Simulation summary

Ca₂AuSi₂ (space group C2/m) | DFT-r2SCAN | C44: 50.6 GPa | C55: 37.6 GPa | C66: 41.2 GPa | C15: 25.5 GPa | C25: 1.2 GPa | C35: 31.2 GPa
Y₂PdPtAl₄ (space group Amm2) | DFT-r2SCAN | C44: 50.2 GPa | C55: 63.1 GPa | C66: 95.8 GPa
La4AsSeS2 (space group P2/m) | r²SCAN+rVV10 | C11: 136 GPa | C12: 42.7 GPa | C13: 61.5 GPa | C22: 136 GPa | C23: 61.7 GPa | C33: 114 GPa
La₂Ru (space group Pnma) | DFT-r2SCAN | C44: 22.5 GPa | C55: 15.7 GPa | C66: 24.4 GPa
CuTa₂O₆ (space group Immm) | DFT-r2SCAN | C11: 500 GPa | C12: 67.1 GPa | C13: 69.5 GPa | C22: 413 GPa | C23: 106 GPa | C33: 437 GPa
ordered HfTa₀.₅Nb₀.₅Ge (space group Immm) | DFT-r2SCAN | C44: 82.4 GPa | C55: 84.1 GPa | C66: 154 GPa
ordered Sc₂Ga₂.₅Al₀.₅ (space group P4/m) | DFT-r2SCAN | C16: -0.5 GPa
AgRh(SO₄)₂ (space group C2/m) | DFT-r2SCAN | C11: 100 GPa | C12: 42.9 GPa | C13: 26.5 GPa | C22: 174 GPa | C23: 64.5 GPa | C33: 84.4 GPa
TmCrB₄ (space group Pbam) | DFT-r2SCAN | C44: 218 GPa | C55: 216 GPa | C66: 248 GPa
Y₄SiSbSe₂ (space group P2/m) | r²SCAN+rVV10 | C11: 131 GPa | C12: 37.6 GPa | C13: 48.3 GPa | C22: 134 GPa | C23: 50.9 GPa | C33: 122 GPa
NiGaCrO₄ (space group P4₁22) | r²SCAN+U | C11: 343 GPa | C12: 136 GPa | C13: 165 GPa | C33: 310 GPa | C44: 101 GPa | C66: 75.4 GPa
La2SiO4(CO3) (space group P-1) | DFT-r2SCAN | C24: 1.7 GPa | C25: -4.1 GPa | C26: 9.9 GPa | C34: 18.7 GPa | C35: -1.6 GPa | C36: 1.4 GPa